Simulation summary

r²SCAN gives Ag2ZnF5 (Cmcm) an energy above hull (E_hull) of 74 meV per atom, a cohesive energy of 3.14 eV atom⁻¹, a DOS(EF) of 0.23 per eV per atom, a band value of the electronic specific heat coefficient of 4.24 mJ/(mol K²) and a calculated density of 5.04 g/cm^3.

r²SCAN gives Rh2FeMg (Fm-3m, no. 225) an energy above hull (E_hull) of 14 meV per atom, a cohesive energy of 4.71 eV atom⁻¹, a DOS(EF) of 0.44 per eV per atom, a band value of the electronic specific heat coefficient of 4.16 mJ/(mol K²) and a calculated density of 8.56 g/cm^3.

r²SCAN gives Sr2Cu3ZnAl4 (P-4m2) an energy above hull (E_hull) of 83 meV per atom, a cohesive energy of 3.35 eV atom⁻¹, a DOS(EF) of 0.46 per eV per atom, a band value of the electronic specific heat coefficient of 10.8 mJ/(mol K²) and a calculated density of 4.59 g/cm^3.

r²SCAN predicts that Al5InSr3Ba2 (P-6m2, no. 187) has an energy above hull (E_hull) of 0.0 meV per atom, a cohesive energy of 3.06 eV atom⁻¹, a DOS(EF) of 0.67 per eV per atom, a band value of the electronic specific heat coefficient of 17.3 mJ/(mol K²) and a calculated density of 3.88 g/cm^3.

r2SCAN+rVV10 gives Y3P2Te (P6_3/mmc, no. 194) an energy above hull (E_hull) of 0.0 meV per atom, a cohesive energy of 5.65 eV atom⁻¹, a DOS(EF) of 0.23 per eV per atom, a band value of the electronic specific heat coefficient of 3.30 mJ/(mol K²), a calculated density of 5.12 g/cm^3 and a heat of formation with spin-orbit effects included of -1.872 eV atom⁻¹.

r²SCAN predicts that GaMn12Y2Ge11 (P6mm, no. 183) has an energy above hull (E_hull) of 52 meV per atom, a cohesive energy of 3.83 eV atom⁻¹, a DOS(EF) of 0.33 per eV per atom, a band value of the electronic specific heat coefficient of 20.3 mJ/(mol K²) and a calculated density of 7.42 g/cm^3.

r²SCAN predicts that UNH (R-3m, no. 166) has an energy above hull (E_hull) of 0.0 meV per atom, a cohesive energy of 5.36 eV atom⁻¹, a DOS(EF) of 0.44 per eV per atom, a band value of the electronic specific heat coefficient of 3.09 mJ/(mol K²), a calculated density of 10.7 g/cm^3 and a heat of formation with spin-orbit effects included of -1.192 eV atom⁻¹.

r²SCAN predicts that Ir5WNb4 (P4/mmm, no. 123) has an energy above hull (E_hull) of 25 meV per atom, a cohesive energy of 7.46 eV atom⁻¹, a DOS(EF) of 0.74 per eV per atom, a band value of the electronic specific heat coefficient of 17.5 mJ/(mol K²), a calculated density of 16.1 g/cm^3 and a heat of formation with spin-orbit effects included of -0.522 eV atom⁻¹.